DFT results

monoclinic BiF$_{6}$NaTl$_{2}$ in C2/c was studied in r2SCAN+rVV10, where its volume of the conventional unit cell (Z = 4) equals 682.4 Å³. rhombohedral Ba$_{2}$N in R-3m was studied in DFT (PBEsol), where its volume of the conventional unit cell (hexagonal axes, Z = 3) equals 299.8 Å³. tetragonal AlCu$_{4}$Sc$_{5}$ in P4/mmm was studied in DFT (r2SCAN), where its volume of the conventional unit cell (10 atoms) equals 174.6 Å³. hexagonal Rh$_{5}$Y in P6/mmm was studied in rSCAN, where its volume of the conventional unit cell (6 atoms) equals 99.83 Å³. Within MACE-MPA-0 (machine-learned potential), tetragonal NbTe$_{4}$ in P4/mcc is found to have a volume of the conventional unit cell of 294.7 Å³, a number of formula units Z of 2 and a volume per atom of 29.47 Å³. Within DFT (PBEsol), trigonal Hg$_{2}$MgSTe$_{2}$ in P3m1 is found to have a volume of the conventional unit cell (6 atoms) of 182.7 Å³ and a volume per atom of 30.46 Å³. Within DFT (r2SCAN), orthorhombic Co$_{2}$Ru$_{5}$ in Cmcm is found to have a volume of the conventional unit cell (Z = 20) of 1796 Å³. Hf3TiC4 in Pm-3m was studied in DFT (r2SCAN), where its volume of the conventional unit cell equals 95.76 Å³, its number of formula units Z equals 1 and its volume per atom equals 11.97 Å³. Within DFT (r2SCAN), rhombohedral Be$_{6}$C$_{2}$O$_{3}$ in R-3c is found to have a volume of the conventional unit cell (hexagonal axes, 66 atoms) of 908.2 Å³ and a volume per atom of 13.76 Å³. Within DFT (r2SCAN), monoclinic AsLiO$_{3}$ in C2/c is found to have a volume of the conventional unit cell of 463.6 Å³ and a number of atoms in the cell of 40. monoclinic Br$_{4}$Cs$_{2}$F$_{2}$GeSn in Pm was studied in hybrid DFT (HSE06), where its volume of the conventional unit cell (10 atoms) equals 324.3 Å³. Within hybrid DFT (HSE06), tetragonal AgZn$_{2}$Zr$_{3}$ in P4/mmm is found to have a volume of the conventional unit cell (Z = 1) of 114.3 Å³.